Compound, Symmetry, Functional, Result
Mg₃Zn₃SiO₈, "C2/m, no. 12", r²SCAN, unit cell volume (Z = 2) 293.5 Å³
Y3Co, Pnma, r²SCAN, unit cell volume (Z = 4) 422.6 Å³
PdGeSe, "Pca2₁, no. 29", r2SCAN+rVV10, unit cell volume 222.0 Å³; number of atoms in the cell 12; volume per atom 18.50 Å³
Pd5PtC2, C2, HSE03, unit cell volume (Z = 2) 210.1 Å³